First-principles data

When intermetallic PdTl5Pb2 in I4/m, #87 is calculated with PBEsol, the conventional cell volume is 865.9 Å³ and the number of formula units Z is 4.
When the hafnium titanium copper germanide HfTiCu2Ge2 in Cmmm, #65 is calculated with PET-MAD-S 1.6 (machine-learned potential), the unit-cell volume (24 atoms) is 364.4 Å³.
When intermetallic Pt2Ni3 in C2/m, #12 is calculated with PET-OMat-S (machine-learned potential), the cell volume V is 129.0 Å³ and the number of formula units Z is 2.
When the calcium tin antimonide Ca2SnSb in Amm2, #38 is calculated with PET-OMAD-S (machine-learned potential), the conventional cell volume (Z = 2) is 230.0 Å³.
We ran r2SCAN on the strontium molybdenum oxide SrMo2O5 in Cccm, #66 and found that its conventional cell volume is 373.4 Å³ and its number of atoms in the cell is 32.
We ran r2SCAN on Ba3SrSn2RuO10 in Cmmm and found that its unit cell volume (Z = 4) is 978.5 Å³.
We ran r2SCAN on intermetallic La2Pt3Al4Sn in P-4m2, #115 and found that its unit cell volume is 203.9 Å³, its number of formula units Z is 1 and its volume per atom is 20.39 Å³.
When the magnesium bismuth antimonide Mg6Bi3Sb in Cm, #8 is calculated with PBEsol, the conventional cell volume is 541.7 Å³ and the number of formula units Z is 2.
We ran r2SCAN on intermetallic Mn2Fe3Al3 in Pmmm, #47 and found that its cell volume V (Z = 1) is 102.6 Å³ and its volume per atom is 12.83 Å³.
We ran r2SCAN+rVV10 on intermetallic HfPd15Sn4 in P4/mmm, #123 and found that its volume of the unit cell is 315.2 Å³ and its number of atoms in the cell is 20.
We ran PBE+U on the potassium lithium chromium fluoride K2LiCrF6 in Fm-3m, #225 and found that its conventional cell volume is 536.4 Å³ and its number of formula units Z is 4.
We ran PET-OMAD-S (machine-learned potential) on the cobalt silicide CoSi2 in I4/mcm, #140 and found that its cell volume (Z = 4) is 141.8 Å³.
We ran AM05 on CaYAu2Sn2 in P-3m1 and found that its cell volume (6 atoms) is 139.7 Å³.
We ran r2SCAN on the potassium copper zinc telluride KCuZnTe2 in Cccm, #66 and found that its unit cell volume (Z = 4) is 551.2 Å³.
When RhCo6 in Cmcm is calculated with PBEsol, the cell volume is 325.6 Å³, the number of atoms in the cell is 28 and the volume per atom is 11.63 Å³.
When TaMo3 in Immm is calculated with r2SCAN+SOC, the conventional cell volume is 129.1 Å³ and the number of formula units Z is 2.